Computed values

Ca3La2N4 in P-1 was studied in r2SCAN, where its net magnetization equals 0.00 Bohr magnetons per atom.
the Ni-Ir compound NiIr5 in Amm2, orthorhombic was studied in r2SCAN, where its net magnetization equals 0.00 Bohr magnetons per atom.
ordered Sn0.5Ge0.25Si0.25 in I-42d, tetragonal was studied in r2SCAN, where its net magnetization equals 0.00 Bohr magnetons per atom.
Cs7Cu6F19 (cesium copper fluoride) in P21/c, monoclinic was studied in r²SCAN+U, where its net magnetization equals 0.00 Bohr magnetons per atom.
Within r2SCAN, ThCr2Si2-type Pd2SrSb2 is found to have a net magnetization of 0.00 Bohr magnetons per atom.
Sr4Cr3O9 (strontium chromium oxide) in P1, triclinic was studied in r²SCAN+U, where its net magnetization equals 0.00 Bohr magnetons per atom.
Within r2SCAN, Zr2Ti4Co3C3 (zirconium titanium cobalt carbide) in C2/c, monoclinic is found to have a net magnetization of 0.00 Bohr magnetons per atom.
Within r2SCAN, Nb2Mn12P7 in P-6 is found to have a net magnetization of 0.00 Bohr magnetons per atom.